r2SCAN and r2SCAN+rVV10 predicts that monoclinic Pb₃SI₃Br in P2₁/m, No. 11 has a maximum polar-mode LO frequency ω_LO of 294 cm-1. r²SCAN predicts that monoclinic VTeSe in C2/m, No. 12 has a mean V spin moment together with the spin it induces in its surroundings of 1.35 μ_B. r2SCAN, against HSE06's band edges predicts that interstitial Mg in K2NiF4-type Ca2SiO4 in I4/mmm has an energy separation between the deepest defect level and the nearest band edge of 0.69 eV. r²SCAN gives ScPd5Sn in P4/mmm a bulk modulus K of 146 GPa. r2SCAN+U shifted to the HSE06 gap gives monoclinic GaMnBaF₇ in C2/c, No. 15 a direct absorption onset at α = 1 μm⁻¹ of 6.43 eV, a calculated onset–gap separation (E_onset − E_gap) of 1.17 eV, a direct absorption onset at α = 10 μm⁻¹ of 8.69 eV, a linear absorption coefficient (direct transitions, 589 nm) of 0.00 per μm and an ideal solar cell efficiency η (thickness L = 0.5 μm, direct absorption) of 0.0 %. r2SCAN+rVV10 gives monoclinic SrN₂Br₂ in C2/m, No. 12 a ⟨q_Bader⟩(Sr) of 1.59 e, a ⟨q_Bader⟩(N) of -0.01 e and a ⟨q_Bader⟩(Br) of -0.79 e. HSE06 gives the (100) face of monoclinic W₂YLiO₈ in P2/c, No. 13 (terminated by O over a half-occupied layer of Li and O, from the bulk band edges) a surface electron affinity χ of 3.21 eV. r2SCAN+rVV10 gives triclinic C₁₁H₉Cl₂NO₂ in P1̄, No. 2 a m_e* at 23° from [110] of 2.5 m₀, a m_e* at 10° from [111] of 4.0 m₀ and a m_e* at 16° from [11̄0] of 13 m₀. r²SCAN gives hexagonal Rh₂Y in P6₃/mmc, No. 194 a V_zz at the Y nucleus of -0.19 ×10²¹ V/m² and an asymmetry parameter of the electric field gradient at Y of 0.00. r²SCAN gives LaZn10Al2 in Fmmm an interband contribution to ε_2 at 3 eV of 15 and an interband contribution to ε_2 at 5 eV of 5.1. r²SCAN gives monoclinic Al₇Pt₄Y₃ in C2/m, No. 12 a g(E_F) of 0.44 per eV per atom. LDA+U gives neutral Hᵢ in monoclinic VRbOBr₄ in C2, No. 5 (supercell size: 28 atoms) a M_tot per cell of 1 μ_B and a maximum local spin moment of 1.075 μ_B.